Calculated properties

According to G₀W₀@HSE06 with spin-orbit coupling, Bi2GeSe4 (space group R-3m) has an E_inv (G0W0, negative for inverted bands) of 0.49 eV and a G0W0 class margin of 0.49 eV.
According to G₀W₀@HSE06 with spin-orbit coupling, Ga4GeSb2Se (space group I-42m) has an E_inv (G0W0, negative for inverted bands) of 0.74 eV, a G0W0 class margin of 0.74 eV and a lasting inversion energy E_inv at the G_0W_0 level of 0.74 eV.